DFT results

- Pb₅Sn₃Ir₄ (space group P-43m): HSE06 isotropic shear modulus μ (Hill approximation) 28.76 GPa, Young's modulus (Voigt–Reuss–Hill average) 79.32 GPa, max. Γ phonon freq. (computed cell) 152.6 1/cm, enthalpy of mixing ΔH_mix from the Fm-3m end members IrSn₂ and IrPb₂ 23.38 meV atom⁻¹, νH 0.379, longitudinal sound velocity vl (polycrystalline) 3.367 km/s
- IrRu₄V₅ (space group P4/mmm): PET-OMat-S (machine-learned potential) isotropic shear modulus μ (Hill approximation) 79.20 GPa, Young's modulus (Voigt–Reuss–Hill average) 213.5 GPa, c11 356.4 GPa, c12 147.7 GPa, c13 200.4 GPa, c33 296.2 GPa
- SnGe₅SiC (space group Pm): GFN1-xTB (tight binding) isotropic shear modulus μ (Hill approximation) 30.19 GPa, Young's modulus (Voigt–Reuss–Hill average) 80.43 GPa, max. Γ phonon freq. (computed cell) 622.8 1/cm, νH 0.332, empirically predicted hardness HV 4.559 GPa, longitudinal sound velocity vl (polycrystalline) 4.868 km/s
- Ti₂SnSe₆ (space group C2/m): r2SCAN+rVV10 isotropic shear modulus μ (Hill approximation) 17.40 GPa, Young's modulus (Voigt–Reuss–Hill average) 44.50 GPa, νH 0.279